Calculated properties

* InAlSb$_2$ [P$\bar{4}$m2]: DFT-PBEsol electron band mass 0.04 m_e
* jacobsite (Fe$_2$MnO$_4$), start: r²SCAN: spin-polarised G0W0@r2SCAN (with PBEsol+U's spin-orbit coupling added) conduction band edge spin splitting (r2SCAN+G0W0 with SOC) 2.08 eV, spin-orbit-corrected offset of the lowest empty d level above E$_C$ in single-shot GW starting from r2SCAN 0.00 eV
* AuBr3Cs [#139], lattice parameters set to CsAuI3 values: HSE06@PBE calculated band-gap energy 1.85 eV [lab value: unstrained AuBr3Cs (distorted perovskite, I4/mmm): optical gap = 1.6 eV (optical reflectivity)]
* TlSe-type InTlS$_2$: r2SCAN+rVV10 compression modulus 35 GPa
* ZnHfN2 [I-42d]: hybrid DFT (HSE06) calculated minimum direct band gap 3.80 eV
* NiAs-type TiAs: DFT-PBEsol D$_{calc}$ 5.956 g/cc, mean NN distance 2.578 angstrom, lattice constant a 3.606 angstrom, c 6.080 angstrom, Ti-site bond length averaged over the 8 nearest neighbours 2.693 angstrom [lab value: a = 3.645, c = 6.109 Å (β, anti-NiAs type, 298 K)]
* PdK$_2$I$_3$Br$_3$ [R3m]: DFT (r2SCAN) cell volume per atom 35.3 A^3/atom
* cubic Rb$_2$S, under an applied pressure of 6 GPa: DFT (LDA) lowest zone-center optical phonon frequency (negative if imaginary) 111.9 1/cm, orientationally averaged electronic relative permittivity ε$_r$,∞ 3.628, orientationally averaged refractive index in the long-wavelength limit 1.905, birefringence (n$_e$ − n$_o$) 0.000
* Hf3Co2CuSn3 [P3m1]: DFT (r2SCAN) calculated band-gap energy 0.00 eV
* Ni$_4$Re$_3$Ta$_5$ [P4/mmm]: DFT (r2SCAN) modulus of elasticity in shear 124 GPa, E-modulus 323 GPa
* WCuAgTi [P4mm]: DFT-PBE (remark: doubtful) largest local spin magnetic moment μ$_{spin}$ 0.229 μB
* BeSiP$_2$ [P$\bar{4}$m2]: DFT (r2SCAN) cell volume per atom 16.6 A^3/atom